First-principles data

When Mn₂₀Si₁₂C (P2/m, no. 10) is calculated with r2SCAN meta-GGA, the total spin moment is 52.97 μB per formula unit.

We ran r2SCAN meta-GGA on LaCo₄Ni₃O₁₂ (Im-3, no. 204) (remark: another spin order may be lower) and found that its net moment is 10.82 μB/formula unit.

When SnGe7Si16S48 (C2) is calculated with r2SCANh, the total spin moment per formula unit is 0.00 μB.

When TiCoIrAg (P4₂22, no. 93) is calculated with r2SCAN meta-GGA (remark: doubtful; another spin order may be lower), the total spin moment is 1.0 μB per formula unit.

We ran HSE06 hybrid DFT on BiCd₂BF₄ (I-42d, no. 122) and found that its total spin moment is 0.00 μB per formula unit.

When GdFe(NH2)6 (R-3) is calculated with r2SCAN+rVV10, the total magnetic moment is 12.0 μB/formula unit.

We ran r2SCAN meta-GGA on LaYNi2O6 (Pmc21) (remark: another spin order may be lower) and found that its magnetic moment per formula unit is 2.0 μB.

When MnSnS₃ (P2₁/m, no. 11) is calculated with HSE06 hybrid DFT (remark: another spin order may be lower), the total magnetic moment is 4.81 μB per formula unit.

We ran r2SCAN+U on LiCu₂CoO₄ (P2/m, no. 10) and found that its magnetic moment per formula unit is 1.72 μB.

We ran r2SCAN meta-GGA on Re₂Be₃B (P6₃/mmc, no. 194) and found that its net moment is 0.00 μB/formula unit.

When AcUHfO₆ (P-31c, no. 163) is calculated with r2SCAN+U, the total magnetic moment per formula unit is 1.00 μB.

We ran r2SCAN meta-GGA on Sc₁₇Ti₁₈N₃₆ (I-4m2, no. 119) and found that its total spin moment is 0.00 μB per formula unit.